Calculated properties

DFT-r2SCAN run on La6MgFe2 (Immm) finished: unit-cell volume (Z = 4) = 1109 Å³
TM run on SrPtZn4 (P-6m2) finished: conventional cell volume = 107.2 Å³, number of formula units Z = 1, volume per atom = 17.87 Å³
r2SCAN+U run on ScCrO3 (P213) finished: conventional cell volume = 216.0 Å³, number of atoms in the cell = 20
DFT-r2SCAN run on Cs2NaVI6 (P-3m1) finished: unit-cell volume = 431.8 Å³, number of atoms in the cell = 10
SevenNet-0 (machine-learned potential) run on TiGe3O8 (Immm) finished: unit cell volume (24 atoms) = 240.4 Å³
r2SCAN+rVV10 run on LiSrN (Pnma) finished: unit-cell volume = 196.4 Å³, number of formula units Z = 4, volume per atom = 16.37 Å³
DFT-r2SCAN run on Y2Mn3Ni (R-3m) finished: conventional cell volume (hexagonal axes) = 333.5 Å³, number of atoms in the cell = 18
PBE0 run on orthorhombic CaCl2 (Pnnm) finished: cell volume = 172.5 Å³, number of formula units Z = 2